1. Zn₃Se₂Te (P3m1, trigonal): LDA unit cell volume (6 atoms) 140.3 Å³
2. CdI2-type SnSe₂: PBE+D3(BJ) cell volume V (Z = 1) 76.77 Å³